Calculated properties

r2SCAN+rVV10 predicts that Rh3Au2Bi8 (Cmmm) has an interband part of Im ε(ω) at a photon energy of 0.5 eV of 107, an interband part of Im ε(ω) at a photon energy of 0.75 eV of 46, an interband part of Im ε(ω) at a photon energy of 1 eV of 33, an interband part of Im ε(ω) at a photon energy of 1.25 eV of 28, an interband part of Im ε(ω) at a photon energy of 1.5 eV of 30 and an interband part of Im ε(ω) at a photon energy of 2 eV of 23.
DFT (r2SCAN) gives CaNi2Al3 (Cmcm) an interband part of Im ε(ω) at a photon energy of 3 eV of 14 and an interband part of Im ε(ω) at a photon energy of 5 eV of 6.9.
DFT (r2SCAN) predicts that Y2Pt4CuAs3 (P-4m2) has an interband part of Im ε(ω) at a photon energy of 3 eV of 12 and an interband part of Im ε(ω) at a photon energy of 5 eV of 7.6.
DFT (r2SCAN) predicts that La2Ga3Si2 (C2/m) has an interband part of Im ε(ω) at a photon energy of 3 eV of 16 and an interband part of Im ε(ω) at a photon energy of 5 eV of 8.3.
DFT (r2SCAN) predicts that Ti5GaSb2 (I4/mcm) has an interband part of Im ε(ω) at a photon energy of 0.5 eV of 68, an interband part of Im ε(ω) at a photon energy of 0.75 eV of 45, an interband part of Im ε(ω) at a photon energy of 1 eV of 34, an interband part of Im ε(ω) at a photon energy of 1.25 eV of 23, an interband part of Im ε(ω) at a photon energy of 1.5 eV of 22 and an interband part of Im ε(ω) at a photon energy of 2 eV of 14.
r2SCAN+rVV10 predicts that Ni3IrTe8 (C2/m) has an interband part of Im ε(ω) at a photon energy of 0.5 eV of 72, an interband part of Im ε(ω) at a photon energy of 0.75 eV of 46, an interband part of Im ε(ω) at a photon energy of 1 eV of 36, an interband part of Im ε(ω) at a photon energy of 1.25 eV of 33, an interband part of Im ε(ω) at a photon energy of 1.5 eV of 28 and an interband part of Im ε(ω) at a photon energy of 2 eV of 20.
DFT (r2SCAN) gives YRu2Ga2 (I4/mmm) an interband part of Im ε(ω) at a photon energy of 3 eV of 10 and an interband part of Im ε(ω) at a photon energy of 5 eV of 6.8.
DFT (r2SCAN) gives TaPt3Zn2 (P4/mmm) an interband part of Im ε(ω) at a photon energy of 3 eV of 12 and an interband part of Im ε(ω) at a photon energy of 5 eV of 8.2.
DFT (r2SCAN) predicts that BaPd2AuP (P4/nmm) has an interband part of Im ε(ω) at a photon energy of 3 eV of 9.9 and an interband part of Im ε(ω) at a photon energy of 5 eV of 4.7.
DFT (r2SCAN) predicts that Mg2Rh4GaSi (P4/mmm) has an interband part of Im ε(ω) at a photon energy of 0.5 eV of 14, an interband part of Im ε(ω) at a photon energy of 0.75 eV of 17, an interband part of Im ε(ω) at a photon energy of 1 eV of 20, an interband part of Im ε(ω) at a photon energy of 1.25 eV of 24, an interband part of Im ε(ω) at a photon energy of 1.5 eV of 23 and an interband part of Im ε(ω) at a photon energy of 2 eV of 18.
DFT (r2SCAN) gives LaSc4Ga5 (P4/mmm) an interband part of Im ε(ω) at a photon energy of 3 eV of 15 and an interband part of Im ε(ω) at a photon energy of 5 eV of 8.2.
r2SCAN+rVV10 predicts that Hg2InBr (Cmcm) has an interband part of Im ε(ω) at a photon energy of 0.5 eV of 7.9, an interband part of Im ε(ω) at a photon energy of 0.75 eV of 1.7, an interband part of Im ε(ω) at a photon energy of 1 eV of 0.47, an interband part of Im ε(ω) at a photon energy of 1.25 eV of 0.15, an interband part of Im ε(ω) at a photon energy of 1.5 eV of 1.3 and an interband part of Im ε(ω) at a photon energy of 2 eV of 15.
r2SCAN+rVV10 predicts that BaRhBiAs (P4/nmm) has an interband part of Im ε(ω) at a photon energy of 0.5 eV of 36, an interband part of Im ε(ω) at a photon energy of 0.75 eV of 24, an interband part of Im ε(ω) at a photon energy of 1 eV of 8.1, an interband part of Im ε(ω) at a photon energy of 1.25 eV of 5.2, an interband part of Im ε(ω) at a photon energy of 1.5 eV of 4.6 and an interband part of Im ε(ω) at a photon energy of 2 eV of 8.2.
DFT (r2SCAN) gives HfZrCu2 (P4/mmm) an interband part of Im ε(ω) at a photon energy of 3 eV of 9.5 and an interband part of Im ε(ω) at a photon energy of 5 eV of 8.9.
DFT (r2SCAN) gives V2Co2Ir2ZnAl (P-4m2) an interband part of Im ε(ω) at a photon energy of 3 eV of 23 and an interband part of Im ε(ω) at a photon energy of 5 eV of 10.
r2SCAN+rVV10 gives Ga2Sn2Bi (P4/mbm) an interband part of Im ε(ω) at a photon energy of 0.5 eV of 262, an interband part of Im ε(ω) at a photon energy of 0.75 eV of 178, an interband part of Im ε(ω) at a photon energy of 1 eV of 112, an interband part of Im ε(ω) at a photon energy of 1.25 eV of 66, an interband part of Im ε(ω) at a photon energy of 1.5 eV of 45 and an interband part of Im ε(ω) at a photon energy of 2 eV of 21.
DFT (r2SCAN) gives YPtAl3 (I4mm) an interband part of Im ε(ω) at a photon energy of 0.5 eV of 43, an interband part of Im ε(ω) at a photon energy of 0.75 eV of 60, an interband part of Im ε(ω) at a photon energy of 1 eV of 32, an interband part of Im ε(ω) at a photon energy of 1.25 eV of 21, an interband part of Im ε(ω) at a photon energy of 1.5 eV of 20 and an interband part of Im ε(ω) at a photon energy of 2 eV of 21.
DFT (r2SCAN) predicts that MgAg3 (P6_3/mmc) has an interband part of Im ε(ω) at a photon energy of 0.5 eV of 31, an interband part of Im ε(ω) at a photon energy of 0.75 eV of 18, an interband part of Im ε(ω) at a photon energy of 1 eV of 35, an interband part of Im ε(ω) at a photon energy of 1.25 eV of 27, an interband part of Im ε(ω) at a photon energy of 1.5 eV of 10 and an interband part of Im ε(ω) at a photon energy of 2 eV of 3.2.
DFT (r2SCAN) predicts that Ca2Rh4SbAs3 (P-4m2) has an interband part of Im ε(ω) at a photon energy of 0.5 eV of 64, an interband part of Im ε(ω) at a photon energy of 0.75 eV of 48, an interband part of Im ε(ω) at a photon energy of 1 eV of 29, an interband part of Im ε(ω) at a photon energy of 1.25 eV of 26, an interband part of Im ε(ω) at a photon energy of 1.5 eV of 26 and an interband part of Im ε(ω) at a photon energy of 2 eV of 11.
DFT (r2SCAN) gives Y2Sc (R3m) an interband part of Im ε(ω) at a photon energy of 0.5 eV of 46, an interband part of Im ε(ω) at a photon energy of 0.75 eV of 34, an interband part of Im ε(ω) at a photon energy of 1 eV of 29, an interband part of Im ε(ω) at a photon energy of 1.25 eV of 27, an interband part of Im ε(ω) at a photon energy of 1.5 eV of 24 and an interband part of Im ε(ω) at a photon energy of 2 eV of 19.
DFT (r2SCAN) predicts that SrFeRuGe2 (I-4m2) has an interband part of Im ε(ω) at a photon energy of 3 eV of 14 and an interband part of Im ε(ω) at a photon energy of 5 eV of 6.2.
DFT (r2SCAN) gives Ag7Au5 (C2/m) an interband part of Im ε(ω) at a photon energy of 3 eV of 4.8 and an interband part of Im ε(ω) at a photon energy of 5 eV of 3.9.
DFT (r2SCAN) gives Sc4InN3 (P63/mmc) an interband part of Im ε(ω) at a photon energy of 0.5 eV of 12, an interband part of Im ε(ω) at a photon energy of 0.75 eV of 9.9, an interband part of Im ε(ω) at a photon energy of 1 eV of 22, an interband part of Im ε(ω) at a photon energy of 1.25 eV of 20, an interband part of Im ε(ω) at a photon energy of 1.5 eV of 15 and an interband part of Im ε(ω) at a photon energy of 2 eV of 7.4.
DFT (r2SCAN) gives La3Ni2Si4 (C2/m) an interband part of Im ε(ω) at a photon energy of 3 eV of 12 and an interband part of Im ε(ω) at a photon energy of 5 eV of 10.